Computed values

Calculations on HfMoN2 (P-3m1) with DFT (PBE) yield a volume of the unit cell of 44.11 Å³, a number of atoms in the cell of 4 and a volume per atom of 11.03 Å³.
Calculations on Na4CoPd3O8 (C2/m) with r2SCAN+U yield a unit cell volume of 366.4 Å³ and a number of formula units Z of 2.
With r2SCAN+U, we obtain for LiV2OF7 (Imm2) a conventional cell volume (22 atoms) of 258.3 Å³.
Calculations on tetragonal TlS (I4/mcm) with r2SCAN+rVV10 yield a volume of the conventional unit cell of 412.8 Å³ and a number of atoms in the cell of 16.
Calculations on Zn3Ru2OsF18 (P3) with SevenNet-0 (machine-learned potential) yield a cell volume (Z = 1) of 332.7 Å³.
With DFT (PBEsol), we obtain for Pb2RuTaO6 (P4/mmm) a conventional cell volume (10 atoms) of 127.5 Å³ and a volume per atom of 12.75 Å³.
Calculations on Ba3Sr3S2Se4 (C2) with DFT (r2SCAN) yield a unit cell volume of 782.3 Å³ and a number of atoms in the cell of 24.
With DFT (PBE), we obtain for Ag3Cu3Sn2 (Pmm2) a unit cell volume (8 atoms) of 137.1 Å³.